amorphous In83W17 oxide | r2SCAN+rVV10 (remark: a learned potential made the glass) | S_vib(300 K): 2.68 k_B per atom | energy of zero-point motion: 63.5 meV/atom
Sr8RhSi2O14 [C2] | DFT (r2SCAN) | isochoric heat capacity CV at T = 50 K: 110 J/(mol K) | isochoric heat capacity CV at T = 100 K: 255 J/(mol K) | isochoric heat capacity CV at T = 200 K: 412 J/(mol K) | isochoric heat capacity CV at T = 298 K: 492 J/(mol K) | isochoric heat capacity CV at T = 600 K: 580 J/(mol K) | isochoric heat capacity CV at T = 1000 K: 605 J/(mol K)
Ca2Zn3Sn6 [Cmcm] | DFT (r2SCAN) | E above hull: 35 meV/atom | cohesive energy: 2.85 eV per atom | DOS at the Fermi level: 0.23 per eV per atom | band value of the electronic specific heat coefficient: 5.9 mJ/(mol K²) | volumetric mass density: 6.07 g/cm3 | formation energy E_f calculated with spin–orbit coupling (SOC): -0.294 eV per atom
Mg4Pt15In [P4/mmm, no. 123] | DFT (r2SCAN) | E above hull: 1 meV/atom | cohesive energy: 5.31 eV per atom | DOS at the Fermi level: 0.89 per eV per atom | band value of the electronic specific heat coefficient: 42.0 mJ/(mol K²) | volumetric mass density: 16.96 g/cm3 | formation energy E_f calculated with spin–orbit coupling (SOC): -0.554 eV per atom
Sc2RuGe2 [Immm, no. 71] | DFT (r2SCAN) | E above hull: 91 meV/atom | cohesive energy: 5.20 eV per atom | DOS at the Fermi level: 0.48 per eV per atom | band value of the electronic specific heat coefficient: 5.60 mJ/(mol K²) | volumetric mass density: 6.33 g/cm3
Sr4SnRuO8 [P4/mmm, no. 123] | DFT (r2SCAN) | E above hull: 15 meV/atom | cohesive energy: 5.30 eV per atom | DOS at the Fermi level: 0.18 per eV per atom | band value of the electronic specific heat coefficient: 6.0 mJ/(mol K²) | volumetric mass density: 5.80 g/cm3 | formation energy E_f calculated with spin–orbit coupling (SOC): -2.483 eV per atom
Li(O2)4 [P2/m, no. 10] | r2SCAN+rVV10 | 50 K vibrational entropy: 21.6 J/(mol K) | 100 K vibrational entropy: 75.6 J/(mol K) | 200 K vibrational entropy: 171.0 J/(mol K) | 298 K vibrational entropy: 239.4 J/(mol K) | 600 K vibrational entropy: 371.7 J/(mol K) | 1000 K vibrational entropy: 478.8 J/(mol K)
SrCuGa3 [Cmcm] | DFT (r2SCAN) | E above hull: 5 meV/atom | cohesive energy: 3.27 eV per atom | DOS at the Fermi level: 0.34 per eV per atom | band value of the electronic specific heat coefficient: 4.00 mJ/(mol K²) | volumetric mass density: 6.10 g/cm3